Simulation summary

Task: estimate the r2SCAN+rVV10 result for monoclinic GaI<sub>4</sub>La [C2/m].
Answer: hole density of states mass 0.74 m_e, effective density of valence states at 300 K 1.6e+19 per cm³ and distance to the next valence band 1.14 eV

Q: What does r2SCAN+rVV10 give for monoclinic SSeSn [C2/m]?
A: The hole density of states mass is 1.5 m_e, the effective density of valence states at 300 K is 4.4e+19 per cm³ and the distance to the next valence band is 0.24 eV.

Q: What does r2SCAN+rVV10 give for monoclinic C<sub>4</sub>H<sub>8</sub>BF<sub>4</sub>LiO [P2<sub>1</sub>/c]?
A: The hole density of states mass is 13 m_e, the effective density of valence states at 300 K is 1.2e+21 per cm³ and the distance to the next valence band is 0.00 eV.

Task: estimate the r2SCAN+rVV10 result for monoclinic C<sub>14</sub>H<sub>18</sub>N<sub>2</sub>O<sub>5</sub>Zn [C2/c].
Answer: hole density of states mass 6.2 m_e, effective density of valence states at 300 K 3.9e+20 per cm³ and distance to the next valence band 0.02 eV

Task: estimate the r2SCAN+rVV10 result for monoclinic PaScSe<sub>4</sub> [C2/m].
Answer: hole density of states mass 1.1 m_e, effective density of valence states at 300 K 2.7e+19 per cm³ and distance to the next valence band 0.69 eV

Task: estimate the r2SCAN+rVV10 result for C2H8CaO6P2 [C2/c].
Answer: hole density of states mass 6.0 m_e, effective density of valence states at 300 K 3.7e+20 per cm³ and distance to the next valence band 0.10 eV

Task: estimate the r2SCAN+rVV10 result for monoclinic GaPSe<sub>4</sub> [P2<sub>1</sub>/c].
Answer: hole density of states mass 1.1 m_e, effective density of valence states at 300 K 3e+19 per cm³ and distance to the next valence band 0.27 eV

Task: estimate the r2SCAN+rVV10 result for monoclinic C<sub>2</sub>H<sub>6</sub>Ag<sub>2</sub>N<sub>12</sub> [C2/c].
Answer: hole density of states mass 1.9 m_e, effective density of valence states at 300 K 6.5e+19 per cm³ and distance to the next valence band 0.09 eV